Simulation summary

Formula & Symmetry & Theory & Remark & Net magnetic moment [μB/formula unit] \\
\hline
Cu$_3$Sr$_2$O$_4$Br$_2$ & I4/mmm, no. 139 & PBEsol & doubtful; other calculations of this phase find no net moment & 0.83 \\
PbAgLi & P6$_3$/mmc, no. 194 & r²SCAN & - & 0.00 \\
inverse perovskite PbCa$_3$O & - & r²SCAN & - & 0.00 \\
CsCuF3 & Pbcn & r²SCAN & the magnetic order is undecided & 1.0 \\
Ag$_3$V & Pm$\bar{3}$m, no. 221 & r²SCAN+rVV10 & another spin order may be lower & 3.75 \\
ZnAg$_4$Ca$_3$As$_4$S$_{12}$ & R3, no. 146 & r²SCAN & - & 0.00 \\
RbPrTe4 & P4/nbm & r²SCAN & 4f moments left out & 0.00 \\
YLaBr$_2$ & P$\bar{3}$m1, no. 164 & r²SCAN+rVV10 & - & 0.00 \\
GaAl3Se4 & P3m1 & HSEsol & - & 0.00 \\
LaRhSi & P213 & r²SCAN & - & 0.00 \\
ScRbTe$_2$O$_8$ & P2/c, no. 13 & r²SCAN+rVV10 & - & 0.00 \\
AuPt$_2$Ca$_3$As$_3$ & P$\bar{6}$m2, no. 187 & PBEsol & - & 0.00 \\